At the Boltzmann equation in PET-MAD, on a structure that the potential relaxed and DFT didn't level, orthorhombic Mg1 N2 Si1 (No. 33) (temperature: 300) shows an orientationally averaged κph at T = 300 K from the BTE with MLIP force constants of 48.56 W/(m·K), a largest eigenvalue of the κl tensor at 300 K (MLIP + BTE) of 49.91 W/(m·K), a lattice thermal conductivity along the least conductive direction at 300 K (BTE, machine-learned potential) of 46.32 W/(m·K), a κL,max/κL,min at 300 K (MLIP, BTE) of 1.08, a MLIP-BTE average κ_lat at 300 K with no isotope scattering of 50.62 W/(m·K) and a MLIP-BTE average phonon linewidth normalized by frequency at 300 K of 0.47 %.